First-principles data

optB88-vdW run on CoFeNi₄ [Pmm2, no. 25] (remark: another spin order may be lower) finished: magnetic moment = 6.68 μB per formula unit
HSE06 run on Cr₂NiPd₆ [Fmmm, no. 69] (remark: not the ground state) finished: magnetic moment = 8.02 μB per formula unit
r²SCAN+U run on CsCo(SO4)2 [P-1] finished: magnetic moment = 0.00 μB per formula unit
r2SCAN run on CaThN2 [R-3m] finished: magnetic moment = 0.00 μB per formula unit
PBE run on Li₅O₅Sb [C2/m, no. 12] finished: magnetic moment = 0.00 μB per formula unit
r2SCAN run on Al₈F₄₈Sc₇Ta [P-1, no. 2] (remark: the magnetic order is undecided) finished: magnetic moment = 2.00 μB per formula unit
r²SCAN+rVV10 run on Sr4SnTe5 [R-3m] finished: magnetic moment = 0.00 μB per formula unit
r2SCAN run on GeIrTi [Pnma, no. 62] finished: magnetic moment = 0.00 μB per formula unit